First-principles data

Formula & Symmetry & Functional & Cu 3d orbital occupancy per atom & Centroid of the occupied Cu 3d PDOS (E$_F$ = 0) [eV] & Ag 4d orbital occupancy per atom & Centroid of the occupied Ag 4d PDOS (E$_F$ = 0) [eV] \\
\hline
Cu3Ag & R-3m & r2SCAN meta-GGA & 9.8 & -2.78 & 9.8 & -5.33 \\